Calculated properties

| compound | space group | theory | result |
|---|---|---|---|
| Sc3NiPd2Al3 | P-62m | DFT-r2SCAN | number of 3p electrons per aluminum atom in filled states 2.5; occupied Al 3p band center relative to the Fermi level -2.86 eV |
| tungstic oxide | P-421m | DFT-r2SCAN | number of 5d electrons per tungsten atom in filled states 3.0; centroid of the occupied W 5d PDOS (E_VBM = 0) -4.56 eV; number of 2p electrons per oxygen atom in filled states 4.8; centroid of the occupied O 2p PDOS (E_VBM = 0) -2.90 eV |
| Ga2Co3La | P6/mmm | DFT-r2SCAN | number of 4s electrons per gallium atom in filled states 1.1; occupied Ga 4s band center relative to the Fermi level -7.18 eV; number of 4p electrons per gallium atom in filled states 2.4; occupied Ga 4p band center relative to the Fermi level -3.49 eV |
| LaCsCl4 | Pnma | r2SCAN+rVV10 | number of 5p electrons per cesium atom in filled states 6.0; centroid of the occupied Cs 5p PDOS (E_VBM = 0) -5.95 eV; number of 5d electrons per lanthanum atom in filled states 1.5; number of 4f electrons per lanthanum atom in filled states 0.2; centroid of the occupied La 4f PDOS (E_VBM = 0) -1.26 eV; number of 3p electrons per chlorine atom in filled states 5.5 |